Calculated properties

With r2SCAN, we obtain for CaMgBe2H8 [P-3] an energy offset between the first and second valence bands of 0.58 eV.

With r2SCAN+rVV10, we obtain for Hg(NO₃)(OH) [P2₁/c] an energy offset between the first and second valence bands of 0.00 eV.

Calculations on Cd₂SnS₄ [I4̄] with r2SCAN+rVV10 yield an energy offset between the first and second valence bands of 0.00 eV.

Calculations on KNa₂TlI₄ [P2/m] with r2SCAN+rVV10 yield an energy offset between the first and second valence bands of 0.57 eV.

With r2SCAN, we obtain for TlZnAlF₆ [Imma] an energy offset between the first and second valence bands of 0.31 eV.

With r2SCAN, we obtain for In2WO6 [P42/mnm] an energy offset between the first and second valence bands of 0.20 eV.

With r2SCAN, we obtain for RbLaTiO₄ [P4/nmm] an energy offset between the first and second valence bands of 0.11 eV.

Calculations on AgSn2(PO4)3 [R-3c] with r2SCAN yield an energy offset between the first and second valence bands of 0.00 eV.

With r2SCAN, we obtain for CaY₂S₄ [Pnma] an energy offset between the first and second valence bands of 0.00 eV.

With r2SCAN, we obtain for TlAlGeO₄ [P31c] an energy offset between the first and second valence bands of 0.05 eV.

Calculations on CsTaSBr₄ [C2] with r2SCAN+rVV10 yield an energy offset between the first and second valence bands of 0.04 eV.

With r2SCAN, we obtain for WTe₃O₁₂ [P2] an energy offset between the first and second valence bands of 0.02 eV.

Calculations on RbK₅I₆ [C2/m] with r2SCAN+rVV10 yield an energy offset between the first and second valence bands of 0.00 eV.

Calculations on Au2InAlTe4 [I-4] with r2SCAN+rVV10 yield an energy offset between the first and second valence bands of 0.00 eV.

Calculations on NaSnVO5 [C2/c] with r2SCAN yield an energy offset between the first and second valence bands of 0.32 eV.

With r2SCAN+rVV10, we obtain for Cs₂ZnSnCl₆ [Fm3̄m] an energy offset between the first and second valence bands of 1.65 eV.